First-principles data

PET-OMATPES (a learned potential that was trained on r2SCAN), at its own relaxed structure and not DFT's gives C54 TiSi2 (space group Fddd) a volume of the conventional unit cell (24 atoms) of 335.8 Å³.

LDA predicts that downeyite (SeO2) has a unit cell volume of 327.2 Å³, a number of atoms in the cell of 24 and a volume per atom of 13.63 Å³.

rev-vdW-DF2 predicts that YAlO2S (space group P4mm, #99) has a cell volume V (Z = 1) of 73.09 Å³.

HSE06 gives RbSbO2 (space group C2/c, #15) a unit cell volume (Z = 4) of 349.4 Å³ and a volume per atom of 21.84 Å³.